Simulation summary

r2SCAN+U predicts that MgMo2O4 [Cm] has a CBM effective mass of 2.80 m_e.
r2SCAN meta-GGA gives Dy3Si2O6Cl5 [C2/m] a CBM effective mass of 1.60 m_e.
TM predicts that NbSeSH [R3m] (uniaxial [11-20] strain of -4.5%, laterally clamped) (remark: doubtful) has a CBM effective mass of 0.61 m_e.
GGA-PBEsol gives CuLi3Cl4 [R3m] a CBM effective mass of 0.43 m_e.
GGA-PBEsol gives AuLiRb2H6 [I4/mmm] (ε_[100] = -0.5%, uniaxial) (remark: doubtful: two programs disagree under PBEsol) a CBM effective mass of 0.68 m_e.
r2SCAN meta-GGA predicts that MgRb6O4 [P63mc] has a CBM effective mass of 0.53 m_e.
r2SCAN+U+rVV10 predicts that CsSrTiI6 [P1] has a CBM effective mass of 7.10 m_e.
r2SCAN meta-GGA predicts that Zn4SeS3 [R3m] has a CBM effective mass of 0.19 m_e.
HSE06 hybrid DFT gives LaSr2AgSe4 [P2/m] a CBM effective mass of 0.46 m_e.
r2SCAN meta-GGA gives LiCu3TiSe4 [P-43m] a CBM effective mass of 1.60 m_e.
r2SCAN+rVV10 predicts that In3YSe4 [R-3m] has a CBM effective mass of 0.88 m_e.
r2SCAN meta-GGA predicts that Hg3SrNa4F12 [Im-3] has a CBM effective mass of 0.71 m_e.
r2SCAN meta-GGA gives BaMgOS [P63mc] a CBM effective mass of 0.32 m_e.
r2SCAN+U predicts that CuNi2Ti3P6O24 [P1] has a CBM effective mass of 48.00 m_e.
r2SCAN+U gives YCe2K3O6 [C2/m] a CBM effective mass of 0.82 m_e.
r2SCAN+rVV10 gives lithium niobate-type magnesium metatitanate (-2% (0001) biaxial strain) a CBM effective mass of 1.83 m_e.
r2SCAN+U+rVV10 gives cobalt(II) hydroxide [C2/m] a CBM effective mass of 0.70 m_e.
r2SCAN+rVV10 gives ZnCaSrSbAs [Cmc21] a CBM effective mass of 0.29 m_e.
HLE17 gives AgNaO2 [Cmcm] a CBM effective mass of 0.95 m_e.
DFT-LDA predicts that gallium niobate [P2/c] has a CBM effective mass of 0.99 m_e.
r2SCAN+U predicts that CoPdPt2O6 [Cmmm] has a CBM effective mass of 2.40 m_e.
r2SCAN+U gives Cr2Al4O9 [P-3c1] a CBM effective mass of 14.00 m_e.
r2SCAN+U gives FrCrSe2O8 [R-3] a CBM effective mass of 11.00 m_e.
vdW-DF gives GaBNAs [Amm2] a CBM effective mass of 0.62 m_e.
r2SCAN meta-GGA gives h-BN-type zinc(II) oxide a CBM effective mass of 0.22 m_e. Experimentally, ZnO (hexagonal, P63mc) has an electron mass of 0.27 m_e (300 K).
r2SCAN+rVV10 predicts that C12H12CuN2O7S [P-1] has a CBM effective mass of 49.00 m_e.
DFT-LDA gives N [P63/mmc] (+2% biaxial strain in the (0001) plane, other dimensions held) a CBM effective mass of 1.68 m_e.
DFT-LDA gives HfSn2GeO8 [C2/m] a CBM effective mass of 0.28 m_e.
r2SCAN+rVV10 predicts that ZnAgCsS2 [Cmme] has a CBM effective mass of 0.49 m_e.
r2SCAN meta-GGA predicts that HgLiKS2 [I-4m2] has a CBM effective mass of 0.25 m_e.
r2SCAN meta-GGA predicts that Ag2SiP2 [I-42d] has a CBM effective mass of 0.21 m_e.
r2SCAN meta-GGA gives Na2Al2Si3O10·3H2O [Cc] a CBM effective mass of 0.51 m_e.